Simulation summary

ZrHfC (P3m1) | DFT-r2SCAN | total spin moment per formula unit 0.00 μB